DFT results

KBiO2 (R-3m) was studied in PBE, where its unit-cell volume (hexagonal axes) equals 216.2 Å³ and its number of formula units Z equals 3.

Cd3Hg2S4Te (Imm2) was studied in r2SCAN+D3(BJ), where its unit-cell volume (20 atoms) equals 539.0 Å³ and its volume per atom equals 26.95 Å³.

Within PBEsol, CoGeN2 (P63/mmc, no. 194) is found to have a unit-cell volume of 80.36 Å³ and a number of atoms in the cell of 8.

Within PBEsol, InAgO (Cmme, no. 67) is found to have a unit-cell volume of 215.3 Å³ and a number of formula units Z of 4.

Ti3In3Al2 (P-62m, no. 189) was studied in HSE06, where its unit-cell volume equals 146.9 Å³, its number of atoms in the cell equals 8 and its volume per atom equals 18.37 Å³.

Within r2SCAN, Au2Pb3 (P63/mmc, no. 194) is found to have a unit-cell volume of 270.9 Å³ and a number of formula units Z of 2.

EuCrAmSnO6 (F-43m) was studied in r2SCAN+U, where its unit-cell volume equals 495.2 Å³ and its number of formula units Z equals 4.

orthorhombic iodine was studied in HSE06+D3, where its unit-cell volume (8 atoms) equals 311.2 Å³.

Rh2WGa (P4/mmm, no. 123) was studied in r2SCAN, where its unit-cell volume (4 atoms) equals 56.12 Å³ and its volume per atom equals 14.03 Å³.

Ta2O3 (R-3, no. 148) was studied in r2SCAN, where its unit-cell volume (hexagonal axes, 60 atoms) equals 816.6 Å³.

Pb3Bi2Te6 (R-3m, no. 166) was studied in rVV10, where its unit-cell volume (hexagonal axes, 33 atoms) equals 1188 Å³.

paraelectric lithium tantalate was studied in PET-OMat-S (machine-learned potential), where its unit-cell volume (hexagonal axes) equals 326.8 Å³, its number of atoms in the cell equals 30 and its volume per atom equals 10.89 Å³.

K2MnF5 (C2/m) was studied in r2SCAN+U+rVV10, where its unit-cell volume (32 atoms) equals 563.5 Å³ and its volume per atom equals 17.61 Å³.

Within r2SCAN, ordered Ga0.5Al0.5Sb (R3m, no. 160) is found to have a unit-cell volume (hexagonal axes, 24 atoms) of 701.2 Å³.

Mo2Cr3C2 (C2/m) was studied in HSE06, where its unit-cell volume equals 142.9 Å³ and its number of formula units Z equals 2.

Within r2SCAN, TaV3O10 (P1) is found to have a unit-cell volume of 150.4 Å³ and a number of formula units Z of 1.